According to PBE0, cubic perovskite potassium zinc trifluoride has a cell volume V of 67.70 Å³ and a number of formula units Z of 1. According to r2SCANh, Ba7Cu16HoO16 [I-42m] has a unit cell volume of 1280 Å³ and a number of atoms in the cell of 80. According to PET-OMat-S (machine-learned potential), Al2As2La [P-3m1] has a unit-cell volume (5 atoms) of 114.4 Å³. According to r2SCAN, Be2N2Pb [I4/mcm] has a conventional cell volume (Z = 4) of 244.8 Å³. At the PET-OMat-S (machine-learned potential) level, Mo2N2TiZr [Pm] shows a volume of the conventional unit cell of 78.09 Å³ and a number of atoms in the cell of 6. At the r2SCAN level, H6Th2Y [Cmmm] shows a unit cell volume of 469.1 Å³ and a number of formula units Z of 4. According to MACE-MPA-0+D3(BJ) (machine-learned potential), C2H6Cl5TaTe [Cmc2_1] has a conventional cell volume (Z = 4) of 1084 Å³. At the r2SCAN level, AlCCrNb [P6_3mc] shows a unit cell volume of 106.1 Å³ and a number of formula units Z of 2.